Computed values

Q: What does r2SCAN give for LiAu3 [#221]?
A: The N(EF) is 0.29 per eV per atom.

Q: What does HSE06 give for Fe on Si's site in amorphous Si2N2O (remark: this method failed its lab check in oxides; a learned potential made the glass)?
A: The σ of ε(0/-1) − E_VBM over sites is 0.19 eV and the σ of ε(-1/-2) − E_VBM over sites is 0.49 eV.

Q: What does HSE06 + spin-orbit coupling give for AgAlSnTe4 [I-4]?
A: The undoped Seebeck coefficient at 600 K is -49 μV/K and the undoped Seebeck coefficient at 900 K is -68 μV/K.

Q: What does r2SCAN give for LaIr2Ga2 [#129]?
A: The formation energy from the elements is -0.82 eV atom⁻¹.